Calculated properties

SnInTlZnP4 (I-4) by SOGGA11 → unit cell volume (16 atoms) 398.6 Å³
Ti2TaC3 (P-3m1) by GGA-PBE → unit cell volume 63.58 Å³, number of atoms in the cell 6
InGaN2 (P3m1) by GGA-PBEsol → unit cell volume 160.7 Å³, number of atoms in the cell 12, volume per atom 13.39 Å³
Rb3AsSe4 (Pnma) by r2SCAN+rVV10 → unit cell volume 1082 Å³, number of formula units Z 4